Zr3Pd4P4 [I-42m, tetragonal] by PET-OMAD-S (machine-learned potential) -> unit-cell volume (Z = 2) 371.1 Å³
Cu5ZnO8 [I-4m2, tetragonal] by r2SCAN+U -> unit-cell volume (Z = 2) 280.8 Å³
Fe2S3N [Cc, monoclinic] by PET-OMat-S (machine-learned potential) -> cell volume 286.6 Å³, number of atoms in the cell 24
Pd5TlSe [P4/mmm, tetragonal] by r2SCAN -> cell volume V 118.0 Å³, number of atoms in the cell 7, volume per atom 16.86 Å³
Ta2V2Si4SbP3 [I4mm, tetragonal] by r2SCAN -> volume of the conventional unit cell 360.4 Å³, number of formula units Z 2
Eu2Ag8As [Amm2, orthorhombic] by PBE+U -> cell volume V 495.2 Å³, number of atoms in the cell 22
NiPt [R-3m] by PBE -> unit-cell volume (hexagonal axes, Z = 3) 81.39 Å³
Re2RuZn2P3 [Pm, monoclinic] by r2SCAN+rVV10 -> volume of the conventional unit cell 1150 Å³, number of atoms in the cell 80